Computed values

## agmantinite (Ag2MnSnS4)
r²SCAN and PBEsol+U results
optical permittivity ε_opt: 7.49
ε0 − ε∞: 2.49
optical index n: 2.74
birefringence: 0.098
normal-incidence reflectivity from ε∞: 0.216
αel: 30.8 Å³ per formula unit

## barium pentatitanate (P21/c)
HSEsol results
optical permittivity ε_opt: 4.94

## caesium magnesium chloride (P63/mmc)
HSE results
optical permittivity ε_opt: 2.67
optical index n: 1.63
birefringence: 0.009
normal-incidence reflectivity from ε∞: 0.058
αel: 11.7 Å³ per formula unit

## CsNdNb2O7 (Pmc21)
HSE results
optical permittivity ε_opt: 3.96
optical index n: 1.99
birefringence: 0.109
normal-incidence reflectivity from ε∞: 0.109
αel: 20.0 Å³ per formula unit

## K3BiS3 (P213)
r²SCAN and r²SCAN+rVV10 results
optical permittivity ε_opt: 4.04
ε0 − ε∞: 3.73
optical index n: 2.01
birefringence: 0.000
normal-incidence reflectivity from ε∞: 0.113
αel: 24.7 Å³ per formula unit

## lithium hexafluorogermanate (P321)
r²SCAN results
optical permittivity ε_opt: 2.04
ε0 − ε∞: 4.26
optical index n: 1.43
birefringence: 0.013
normal-incidence reflectivity from ε∞: 0.031
αel: 5.67 Å³ per formula unit

## EuOF (R-3m)
r²SCAN and HSE06 results
optical permittivity ε_opt: 3.32
ε0 − ε∞: 7.85
optical index n: 1.82
birefringence: 0.062
normal-incidence reflectivity from ε∞: 0.085
αel: 4.39 Å³ per formula unit

## monoclinic ruthenium tetraphosphide
r²SCAN results
optical permittivity ε_opt: 15.9
ε0 − ε∞: 3.88
optical index n: 3.98
birefringence: 0.144
normal-incidence reflectivity from ε∞: 0.358
αel: 15.4 Å³ per formula unit

## NiFeGaO4 (P4122)
HSE results
optical permittivity ε_opt: 4.47
optical index n: 2.11
birefringence: 0.009
normal-incidence reflectivity from ε∞: 0.128
αel: 9.24 Å³ per formula unit

## La2NiSnO6 (P21/c)
HSE results
optical permittivity ε_opt: 4.33
optical index n: 2.08
birefringence: 0.028
normal-incidence reflectivity from ε∞: 0.123
αel: 16.3 Å³ per formula unit

## Hg2Mo2O7 (P-1)
HSE results
optical permittivity ε_opt: 4.97
optical index n: 2.23
birefringence: 0.461
normal-incidence reflectivity from ε∞: 0.145
αel: 22.6 Å³ per formula unit

## Ba4In2Se2S5 (P4/mbm)
r²SCAN and r²SCAN+rVV10 results
optical permittivity ε_opt: 5.36
ε0 − ε∞: 7.36
optical index n: 2.31
birefringence: 0.123
normal-incidence reflectivity from ε∞: 0.157
αel: 52.3 Å³ per formula unit